{"formula": "Sr2CuB2O6", "sg": "No. 12", "case": "300 K", "xc": "r2SCAN meta-GGA", "κ-weighted median phonon group velocity for transport along the least conductive direction [km/s]": 1.6, "median lifetime of phonons carrying heat along the worst-conducting direction [ps]": 3.3}
{"formula": "Al2CaS4", "sg": "No. 66", "case": "600 K", "xc": "r2SCAN meta-GGA", "median v_g (heat carriers, highest-κ direction) [km/s]": 2.6, "median lifetime of heat-carrying phonons along the direction of highest thermal conductivity [ps]": 1.1}
{"formula": "ZrTeSeS", "sg": "No. 11", "case": "300 K", "xc": "r2SCAN+rVV10", "κ-weighted median phonon group velocity for transport along the least conductive direction [km/s]": 1.5, "median lifetime of phonons carrying heat along the worst-conducting direction [ps]": 78}
{"formula": "CuBi3SrS6", "sg": "No. 26", "case": "300 K", "xc": "r2SCAN meta-GGA", "median v_g (heat carriers, highest-κ direction) [km/s]": 1.3, "median lifetime of heat-carrying phonons along the direction of highest thermal conductivity [ps]": 5.6}
{"formula": "ZnSr2SbP", "sg": "No. 36", "case": "600 K", "xc": "r2SCAN+rVV10", "median v_g (heat carriers, highest-κ direction) [km/s]": 1.5, "median lifetime of heat-carrying phonons along the direction of highest thermal conductivity [ps]": 4.8}
{"formula": "CaPt(BO3)2", "sg": "R-3", "case": "at 600 K", "xc": "r2SCAN meta-GGA", "κ-weighted median phonon group velocity for transport along the least conductive direction [km/s]": 2.2, "median lifetime of phonons carrying heat along the worst-conducting direction [ps]": 10}
{"formula": "AlSe", "sg": "P63mc", "case": "at 600 K", "xc": "r2SCAN+rVV10", "κ-weighted median phonon group velocity for transport along the least conductive direction [km/s]": 1.4, "median lifetime of phonons carrying heat along the worst-conducting direction [ps]": 32}
{"formula": "IrMgAgF6", "sg": "No. 163", "case": "600 K", "xc": "r2SCAN meta-GGA", "median v_g (heat carriers, highest-κ direction) [km/s]": 1.3, "median lifetime of heat-carrying phonons along the direction of highest thermal conductivity [ps]": 2.2}
{"formula": "MoPt", "sg": "Pmma", "case": "at 300 K", "xc": "r2SCAN meta-GGA", "κ-weighted median phonon group velocity for transport along the least conductive direction [km/s]": 1.7, "median lifetime of phonons carrying heat along the worst-conducting direction [ps]": 16}
{"formula": "TiS3", "sg": "No. 11", "case": "300 K", "xc": "r2SCAN+rVV10", "median v_g (heat carriers, highest-κ direction) [km/s]": 3.1, "median lifetime of heat-carrying phonons along the direction of highest thermal conductivity [ps]": 8.0}
{"formula": "CrMgAgF6", "sg": "No. 163", "case": "300 K", "xc": "r2SCAN+U", "median v_g (heat carriers, highest-κ direction) [km/s]": 1.5, "median lifetime of heat-carrying phonons along the direction of highest thermal conductivity [ps]": 4.1}
{"formula": "TaN", "sg": "No. 109", "case": "300 K", "xc": "r2SCAN meta-GGA", "κ-weighted median phonon group velocity for transport along the least conductive direction [km/s]": 2.0, "median lifetime of phonons carrying heat along the worst-conducting direction [ps]": 170}